1. Au3Cu5 (Cmmm): PET-MAD-S 1.6 (machine-learned potential) conventional cell volume 222.6 Å³, number of formula units Z 2
2. TiVO4 (Imm2): CHGNet 0.3.0 (machine-learned potential) conventional cell volume (12 atoms) 139.9 Å³, volume per atom 11.66 Å³
3. Au5NiSb (P4/mmm): PET-OMat-S (machine-learned potential) conventional cell volume 134.0 Å³, number of atoms in the cell 7, volume per atom 19.15 Å³
4. zinc blende ZnS: Stillinger-Weber (force field) conventional cell volume 158.0 Å³, number of formula units Z 4
5. double perovskite Ba2CaTeO6: HSE06 conventional cell volume (40 atoms) 593.2 Å³
6. KCNS (Pbcm): PBEsol conventional cell volume 328.0 Å³, number of atoms in the cell 16
7. ScCrTeO6 (P-31c): HSE06 conventional cell volume (Z = 2) 200.3 Å³, volume per atom 11.13 Å³
8. V4Ir5Zn (P4/mmm): r2SCAN conventional cell volume 137.5 Å³, number of formula units Z 1
9. Ce2GaAl5 (Amm2): r2SCAN conventional cell volume 337.6 Å³, number of formula units Z 2
10. Ag2YGaSe4 (I-4): HSE06 conventional cell volume (Z = 2) 446.3 Å³, volume per atom 27.89 Å³
11. ZrPb2 (P21/m): r2SCAN conventional cell volume (Z = 2) 152.6 Å³, volume per atom 25.43 Å³
12. CaYAlO4 (Cmcm): r2SCAN conventional cell volume 312.8 Å³, number of atoms in the cell 28